Computed values

formula & symmetry & theory & result \\
\hline
Y8Pd2Au & C2/m & r²SCAN & 4d-projected electron count per Y site in the occupied bands 2.0; EF-referenced center of mass of the occupied Y 4d partial DOS -1.35 eV; 4d-projected electron count per Pd site in the occupied bands 9.2; EF-referenced center of mass of the occupied Pd 4d partial DOS -3.42 eV; 5d-projected electron count per Au site in the occupied bands 9.5; EF-referenced center of mass of the occupied Au 5d partial DOS -5.03 eV \\
K8NbPbAs5 & C2/c & r2SCAN+rVV10 & 4s-projected electron count per As site in the occupied bands 1.7; DOS-weighted average of E − E_VBM over occupied As 4s states -9.42 eV; 4p-projected electron count per As site in the occupied bands 4.3; DOS-weighted average of E − E_VBM over occupied As 4p states -1.21 eV \\
C14H10BrNS & P-1 & r2SCAN+rVV10 & 3p-projected electron count per S site in the occupied bands 3.9; DOS-weighted average of E − E_VBM over occupied S 3p states -3.27 eV; 4p-projected electron count per Br site in the occupied bands 5.0; DOS-weighted average of E − E_VBM over occupied Br 4p states -2.30 eV \\
ZrTaN & P4/nmm & r²SCAN & 4d-projected electron count per Zr site in the occupied bands 2.6; EF-referenced center of mass of the occupied Zr 4d partial DOS -3.45 eV; 5d-projected electron count per Ta site in the occupied bands 3.9; EF-referenced center of mass of the occupied Ta 5d partial DOS -2.07 eV; 2p-projected electron count per N site in the occupied bands 4.1; EF-referenced center of mass of the occupied N 2p partial DOS -5.35 eV \\
Sr2LaWO6 & P-1 & r2SCAN+U & 2p-projected electron count per O site in the occupied bands 5.0; DOS-weighted average of E − E_VBM over occupied O 2p states -4.17 eV \\
Ca2NiIrSn4 & Amm2 & r²SCAN & 3d-projected electron count per Ni site in the occupied bands 9.0; EF-referenced center of mass of the occupied Ni 3d partial DOS -1.95 eV; 5d-projected electron count per Ir site in the occupied bands 8.3; EF-referenced center of mass of the occupied Ir 5d partial DOS -2.74 eV; 5s-projected electron count per Sn site in the occupied bands 1.5; EF-referenced center of mass of the occupied Sn 5s partial DOS -7.71 eV \\
PbSeCl & C2/m & r2SCAN+rVV10 & 6s-projected electron count per Pb site in the occupied bands 2.0; DOS-weighted average of E − E_VBM over occupied Pb 6s states -7.44 eV; 6p-projected electron count per Pb site in the occupied bands 1.4; 4p-projected electron count per Se site in the occupied bands 4.3; DOS-weighted average of E − E_VBM over occupied Se 4p states -2.80 eV; 3p-projected electron count per Cl site in the occupied bands 5.5 \\
AgTa(PO4)2 & C2/m & r²SCAN & 2p-projected electron count per O site in the occupied bands 5.0; DOS-weighted average of E − E_VBM over occupied O 2p states -4.25 eV \\
C16H18N4S2 & P2_1/c & r2SCAN+rVV10 & 2p-projected electron count per C site in the occupied bands 2.8; DOS-weighted average of E − E_VBM over occupied C 2p states -5.36 eV; 1s-projected electron count per H site in the occupied bands 0.7; DOS-weighted average of E − E_VBM over occupied H 1s states -6.03 eV; 2p-projected electron count per N site in the occupied bands 3.6; DOS-weighted average of E − E_VBM over occupied N 2p states -4.99 eV \\
RbCu2MnCl8 & P-1 & r2SCAN+U+rVV10 & 3p-projected electron count per Cl site in the occupied bands 5.5; DOS-weighted average of E − E_VBM over occupied Cl 3p states -2.42 eV \\
Cs2LaU3O12 & R-3m & r²SCAN & 6d-projected electron count per U site in the occupied bands 1.7; EF-referenced center of mass of the occupied U 6d partial DOS -3.08 eV; 5f-projected electron count per U site in the occupied bands 2.5; EF-referenced center of mass of the occupied U 5f partial DOS -1.78 eV; 2p-projected electron count per O site in the occupied bands 4.5; EF-referenced center of mass of the occupied O 2p partial DOS -1.98 eV \\
Sc2SbS & R3m & r²SCAN & 3p-projected electron count per S site in the occupied bands 4.8; EF-referenced center of mass of the occupied S 3p partial DOS -5.20 eV \\